{"compound": "WCrB₆", "space_group": "R3m", "method": "DFT (r2SCAN)", "formation energy per atom [eV/atom]": -0.23}
{"compound": "Pb4TeSe3", "space_group": "Pm-3m", "method": "PET-OMAD-S (machine-learned potential)", "formation energy per atom [eV/atom]": -0.47}